Computed values

formula & space group & method & remark & result \\
\hline
hexagonal Ba2PdCuSb2 & No. 187 & LDA & - & conventional cell volume 166.5 Å³; number of atoms in the cell 6; volume per atom 27.74 Å³ \\
RuTaO4 & Cmmm & r²SCAN & - & volume of the conventional unit cell (Z = 2) 135.6 Å³; volume per atom 11.30 Å³ \\
orthorhombic Ti3WO8 & No. 71 & PBEsol & doubtful & unit cell volume (24 atoms) 254.1 Å³ \\
trigonal In2NP & No. 156 & MACE-MPA-0+D3(BJ) (machine-learned potential) & - & cell volume V (Z = 1) 80.12 Å³; volume per atom 20.03 Å³ \\
Sc3Se3S & I4132 & r²SCAN & - & cell volume V 1233 Å³; number of formula units Z 8 \\
wurtzite SnC & P63mc & WC & - & volume of the unit cell (4 atoms) 63.51 Å³; volume per atom 15.88 Å³ \\
CsScMnBr6 & P312 & HSE06 & - & conventional cell volume 345.9 Å³; number of formula units Z 1; volume per atom 38.43 Å³ \\
Zn2GaTe2Cl3 & Cm & r2SCAN+rVV10 & - & unit-cell volume 452.0 Å³; number of atoms in the cell 16; volume per atom 28.25 Å³ \\
monoclinic Ag2Zn5Ga4 & No. 12 & r²SCAN & - & volume of the conventional unit cell (Z = 2) 372.2 Å³ \\
monoclinic CsRb5C2O6F2 & No. 6 & PBEsol & - & cell volume (16 atoms) 303.9 Å³; volume per atom 18.99 Å³ \\
orthorhombic BeGa2SiN4 & No. 33 & r²SCAN & - & cell volume V (Z = 4) 312.3 Å³; volume per atom 9.760 Å³ \\
tetragonal RaUV2N6 & No. 123 & r²SCAN & - & unit cell volume (10 atoms) 140.2 Å³ \\
orthorhombic SrPdH4 & No. 71 & r2SCAN+rVV10 & - & volume of the conventional unit cell 145.4 Å³; number of formula units Z 2 \\
rhombohedral PbCdSTe & No. 160 & HISS & - & volume of the conventional unit cell (hexagonal axes) 392.7 Å³; number of formula units Z 3 \\
rhombohedral ScZrF6 & No. 166 & r²SCAN & - & volume of the unit cell (hexagonal axes, 24 atoms) 417.4 Å³ \\
tetragonal PdCuAsSe & No. 129 & LDA & - & unit cell volume (8 atoms) 167.9 Å³; volume per atom 20.98 Å³ \\
tetragonal Ni3Pt4Cu & No. 123 & LDA & - & unit cell volume (8 atoms) 100.9 Å³ \\
trigonal Li3LaBi2 & No. 164 & PET-OMat-S (machine-learned potential) & - & volume of the conventional unit cell (6 atoms) 148.2 Å³; volume per atom 24.70 Å³ \\
Mn3SnC & R-3m & MACE-MPA-0 (machine-learned potential) & doubtful & unit cell volume (hexagonal axes, Z = 3) 186.2 Å³; volume per atom 12.41 Å³ \\
tetragonal CsAgPo & No. 129 & r²SCAN & - & volume of the unit cell 231.4 Å³; number of formula units Z 2 \\
rhombohedral NpCo2 & No. 160 & r²SCAN & - & volume of the conventional unit cell (hexagonal axes) 267.7 Å³; number of formula units Z 6 \\
CaCuSn3 & I4mm & r2SCAN+rVV10 & - & unit cell volume (Z = 2) 246.8 Å³ \\
cubic LiHfRhPb & No. 216 & PET-OMAD-S (machine-learned potential) & - & unit cell volume 269.7 Å³; number of atoms in the cell 16 \\
monoclinic Tl4WF7 & No. 12 & r2SCAN+U & - & cell volume V 496.1 Å³; number of atoms in the cell 24 \\